DFT-r2SCAN predicts that InZnAgY (F-43m, cubic) has an elastic modulus c11 of 107 GPa, an elastic modulus c12 of 66.7 GPa and an elastic modulus c44 of 42.5 GPa. DFT-r2SCAN predicts that AuSr₂Ba (R-3m, rhombohedral) has a net magnetic moment μ of 0.00 μB per atom. r2SCAN with HSE06 band edges gives TaB on AlGaAs2(001) (remark: this method failed its lab check) an n-type barrier height of 0.91 eV and a p-type barrier height of 0.82 eV. TPSS predicts that Al₃AgTi₂ (R-3m, rhombohedral) has a density of electronic states g(E) within roughly 0.2 eV on either side of the Fermi level of 0.788 states/eV per atom, a spin polarization P close to the Fermi level of -27.47 % and a maximum site-projected spin moment of 0.517 μ_B.